Calculated properties

According to r2SCAN+rVV10 shifted to the HSE06 gap, Na2Ag2PaTe4 [C2/m] has a calculated absorption onset relative to the band gap of 0.74 eV, an E_onset (direct absorption, α = 10/μm) of 2.44 eV, a direct absorption coefficient at 589 nm of 2.7 per μm and an ideal solar cell efficiency for a 0.5 μm thick absorber with direct absorption only of 18.3 %.